compound & space group & theory & remark & result \\
\hline
cesium silver vanadium selenide Cs2AgVSe4 & Fddd & r²SCAN+rVV10 shifted to the HSE06 gap & - & computed optical absorption onset relative to Eg 0.24 eV; optical absorption edge at 10 μm⁻¹ (direct transitions only) 2.44 eV; direct absorption coefficient at 589 nm 0.00 per μm; ideal solar cell efficiency for a 0.5 μm thick absorber with direct absorption only 15.3 % \\
manganese oxide Mn15O28 & P-1 & r²SCAN+U shifted to the HSE06 gap & - & computed optical absorption onset relative to Eg 0.00 eV; optical absorption edge at 10 μm⁻¹ (direct transitions only) 2.05 eV; ideal solar cell efficiency for a 0.5 μm thick absorber with direct absorption only 22.7 % \\
La3YbO4Se3 & Amm2 & r²SCAN shifted to the HSE06 gap & - & computed optical absorption onset relative to Eg 0.02 eV; optical absorption edge at 10 μm⁻¹ (direct transitions only) 1.83 eV; direct absorption coefficient at 589 nm 29 per μm; ideal solar cell efficiency for a 0.5 μm thick absorber with direct absorption only 26.7 % \\
BeGeAsP & Cc & r²SCAN shifted to the HSE06 gap & - & computed optical absorption onset relative to Eg 1.21 eV; optical absorption edge at 10 μm⁻¹ (direct transitions only) 2.84 eV; direct absorption coefficient at 589 nm 0.037 per μm; ideal solar cell efficiency for a 0.5 μm thick absorber with direct absorption only 6.1 % \\
C24H24I2S2Si2 & P-1 & r²SCAN+rVV10 shifted to the HSE06 gap & - & computed optical absorption onset relative to Eg 0.19 eV; optical absorption edge at 10 μm⁻¹ (direct transitions only) 1.98 eV; ideal solar cell efficiency for a 0.5 μm thick absorber with direct absorption only 10.2 % \\
HgTlAsS3 & Cmce & r²SCAN+rVV10 shifted to the HSE06 gap & - & computed optical absorption onset relative to Eg 0.42 eV; optical absorption edge at 10 μm⁻¹ (direct transitions only) 2.98 eV; direct absorption coefficient at 589 nm 0.00 per μm; ideal solar cell efficiency for a 0.5 μm thick absorber with direct absorption only 10.2 % \\
barium cobalt nitride BaCoN & Pnma & r²SCAN shifted to the HSE06 gap & - & computed optical absorption onset relative to Eg 0.09 eV; optical absorption edge at 10 μm⁻¹ (direct transitions only) 1.71 eV; direct absorption coefficient at 589 nm 26 per μm; ideal solar cell efficiency for a 0.5 μm thick absorber with direct absorption only 27.8 % \\
europium magnesium hydride EuMgH4 & Cmc2_1 & r²SCAN shifted to the HSE06 gap & - & computed optical absorption onset relative to Eg 0.44 eV; optical absorption edge at 10 μm⁻¹ (direct transitions only) 2.12 eV; direct absorption coefficient at 589 nm 8.7 per μm; ideal solar cell efficiency for a 0.5 μm thick absorber with direct absorption only 16.7 % \\
HgNp2Br8 & C2/m & r²SCAN+rVV10 shifted to the HSE06 gap & - & computed optical absorption onset relative to Eg 0.01 eV; optical absorption edge at 10 μm⁻¹ (direct transitions only) 1.14 eV; direct absorption coefficient at 589 nm 14 per μm; ideal solar cell efficiency for a 0.5 μm thick absorber with direct absorption only 27.3 % \\
melilite-type FeBa2Ge2O7 & - & r²SCAN+U shifted to the HSE06 gap & - & computed optical absorption onset relative to Eg 1.41 eV; optical absorption edge at 10 μm⁻¹ (direct transitions only) 5.80 eV; direct absorption coefficient at 589 nm 0.00 per μm; ideal solar cell efficiency for a 0.5 μm thick absorber with direct absorption only 2.3 % \\
BiBa5SbO2 & P4/mmm & r²SCAN shifted to the HSE06 gap + SOC & - & computed optical absorption onset relative to Eg 0.19 eV; optical absorption edge at 10 μm⁻¹ (direct transitions only) 1.99 eV; direct absorption coefficient at 589 nm 11 per μm; ideal solar cell efficiency for a 0.5 μm thick absorber with direct absorption only 14.9 % \\
Hg2SICl & C2/m & r²SCAN+rVV10 shifted to the HSE06 gap & - & computed optical absorption onset relative to Eg 0.16 eV; optical absorption edge at 10 μm⁻¹ (direct transitions only) 2.99 eV; direct absorption coefficient at 589 nm 0.00 per μm; ideal solar cell efficiency for a 0.5 μm thick absorber with direct absorption only 15.4 % \\
rubidium lithium aluminum arsenide Rb2LiAlAs2 & Ibam & r²SCAN+rVV10 shifted to the HSE06 gap & - & computed optical absorption onset relative to Eg 0.22 eV; optical absorption edge at 10 μm⁻¹ (direct transitions only) 2.84 eV; direct absorption coefficient at 589 nm 0.00 per μm; ideal solar cell efficiency for a 0.5 μm thick absorber with direct absorption only 13.2 % \\
AgKPO4 & Pna2_1 & r²SCAN shifted to the HSE06 gap & - & computed optical absorption onset relative to Eg 0.05 eV; optical absorption edge at 10 μm⁻¹ (direct transitions only) 1.78 eV; direct absorption coefficient at 589 nm 28 per μm; ideal solar cell efficiency for a 0.5 μm thick absorber with direct absorption only 26.9 % \\
strontium palladium oxide SrPdO3 & Cmcm & r²SCAN shifted to the HSE06 gap & - & computed optical absorption onset relative to Eg 0.37 eV; optical absorption edge at 10 μm⁻¹ (direct transitions only) 2.84 eV; direct absorption coefficient at 589 nm 0.00 per μm; ideal solar cell efficiency for a 0.5 μm thick absorber with direct absorption only 12.3 % \\
sodium arsenide Na3As & P6_3/mmc & r²SCAN shifted to the HSE06 gap & - & computed optical absorption onset relative to Eg 0.07 eV; optical absorption edge at 10 μm⁻¹ (direct transitions only) 2.26 eV; direct absorption coefficient at 589 nm 8.9 per μm; ideal solar cell efficiency for a 0.5 μm thick absorber with direct absorption only 23.0 % \\
rubidium yttrium bismuth sulfide Rb2YBiS4 & P2/m & r²SCAN shifted to the HSE06 gap + SOC & - & computed optical absorption onset relative to Eg 0.21 eV; optical absorption edge at 10 μm⁻¹ (direct transitions only) 2.84 eV; direct absorption coefficient at 589 nm 0.00 per μm; ideal solar cell efficiency for a 0.5 μm thick absorber with direct absorption only 12.3 % \\
potassium magnesium cadmium arsenide K2MgCdAs2 & P-4m2 & r²SCAN+rVV10 shifted to the HSE06 gap & - & computed optical absorption onset relative to Eg 0.08 eV; optical absorption edge at 10 μm⁻¹ (direct transitions only) 2.56 eV; direct absorption coefficient at 589 nm 5.7 per μm; ideal solar cell efficiency for a 0.5 μm thick absorber with direct absorption only 29.8 % \\
Ge4SiSe6 & Cc & r²SCAN+rVV10 shifted to the HSE06 gap & - & computed optical absorption onset relative to Eg 0.12 eV; optical absorption edge at 10 μm⁻¹ (direct transitions only) 2.09 eV; direct absorption coefficient at 589 nm 11 per μm; ideal solar cell efficiency for a 0.5 μm thick absorber with direct absorption only 24.3 % \\
NpI4Cl & I4/m & r²SCAN+rVV10 shifted to the HSE06 gap & - & computed optical absorption onset relative to Eg 0.10 eV; optical absorption edge at 10 μm⁻¹ (direct transitions only) 0.96 eV; direct absorption coefficient at 589 nm 16 per μm; ideal solar cell efficiency for a 0.5 μm thick absorber with direct absorption only 20.0 % \\
magnesium niobium cobalt antimonide MgNb2Co3Sb3 & Cc & r²SCAN shifted to the HSE06 gap & - & computed optical absorption onset relative to Eg 0.23 eV; optical absorption edge at 10 μm⁻¹ (direct transitions only) 2.01 eV; direct absorption coefficient at 589 nm 21 per μm; ideal solar cell efficiency for a 0.5 μm thick absorber with direct absorption only 24.4 % \\
lithium copper palladium chloride Li2CuPdCl6 & P1 & r²SCAN shifted to the HSE06 gap & - & computed optical absorption onset relative to Eg 0.05 eV; optical absorption edge at 10 μm⁻¹ (direct transitions only) 2.21 eV; direct absorption coefficient at 589 nm 1.2 per μm; ideal solar cell efficiency for a 0.5 μm thick absorber with direct absorption only 20.4 % \\
Ca2ZnAsP & Cmc21 & r²SCAN shifted to the HSE06 gap & - & computed optical absorption onset relative to Eg 0.37 eV; optical absorption edge at 10 μm⁻¹ (direct transitions only) 2.66 eV; direct absorption coefficient at 589 nm 3.1 per μm; ideal solar cell efficiency for a 0.5 μm thick absorber with direct absorption only 19.4 % \\
MnV3(PO4)4 & Pm & r²SCAN+U shifted to the HSE06 gap & - & computed optical absorption onset relative to Eg 0.15 eV; optical absorption edge at 10 μm⁻¹ (direct transitions only) 1.11 eV; direct absorption coefficient at 589 nm 2.8 per μm; ideal solar cell efficiency for a 0.5 μm thick absorber with direct absorption only 25.9 % \\
KC6HO4Cl2·2H2O & P2_1/c & r²SCAN+rVV10 shifted to the HSE06 gap & - & computed optical absorption onset relative to Eg 0.01 eV; optical absorption edge at 10 μm⁻¹ (direct transitions only) 2.27 eV; direct absorption coefficient at 589 nm 0.00 per μm; ideal solar cell efficiency for a 0.5 μm thick absorber with direct absorption only 16.7 % \\
Nd2NI3 & C2/m & r²SCAN+rVV10 shifted to the HSE06 gap & 4f levels left out & computed optical absorption onset relative to Eg 0.19 eV; optical absorption edge at 10 μm⁻¹ (direct transitions only) 3.89 eV; direct absorption coefficient at 589 nm 0.00 per μm; ideal solar cell efficiency for a 0.5 μm thick absorber with direct absorption only 15.0 % \\
lanthanum titanium niobium nitride La2TiNbN5 & Cmc2_1 & r²SCAN shifted to the HSE06 gap & - & computed optical absorption onset relative to Eg 0.43 eV; optical absorption edge at 10 μm⁻¹ (direct transitions only) 2.55 eV; direct absorption coefficient at 589 nm 5.1 per μm; ideal solar cell efficiency for a 0.5 μm thick absorber with direct absorption only 20.3 % \\
SbSe6IF6 & P2/c & r²SCAN+rVV10 shifted to the HSE06 gap & - & computed optical absorption onset relative to Eg 0.06 eV; optical absorption edge at 10 μm⁻¹ (direct transitions only) 2.37 eV; direct absorption coefficient at 589 nm 0.00 per μm; ideal solar cell efficiency for a 0.5 μm thick absorber with direct absorption only 15.3 % \\
iron uranium sulfide FeU2S5 & C2/c & r²SCAN shifted to the HSE06 gap & - & computed optical absorption onset relative to Eg 0.02 eV; optical absorption edge at 10 μm⁻¹ (direct transitions only) 1.92 eV; direct absorption coefficient at 589 nm 17 per μm; ideal solar cell efficiency for a 0.5 μm thick absorber with direct absorption only 25.5 % \\
Cs3CdGe2Br9 & P-3m1 & r²SCAN+rVV10 shifted to the HSE06 gap & - & computed optical absorption onset relative to Eg 0.22 eV; optical absorption edge at 10 μm⁻¹ (direct transitions only) 2.46 eV; direct absorption coefficient at 589 nm 0.00 per μm; ideal solar cell efficiency for a 0.5 μm thick absorber with direct absorption only 17.4 % \\
strontium silver antimonide SrAgSb & P6_3/mmc & r²SCAN+rVV10 shifted to the HSE06 gap & - & computed optical absorption onset relative to Eg 0.58 eV; optical absorption edge at 10 μm⁻¹ (direct transitions only) 1.92 eV; direct absorption coefficient at 589 nm 14 per μm; ideal solar cell efficiency for a 0.5 μm thick absorber with direct absorption only 7.7 % \\
Ba4Ir3TaO12 & R-3m & r²SCAN shifted to the HSE06 gap & - & computed optical absorption onset relative to Eg 0.42 eV; optical absorption edge at 10 μm⁻¹ (direct transitions only) 2.01 eV; ideal solar cell efficiency for a 0.5 μm thick absorber with direct absorption only 19.4 % \\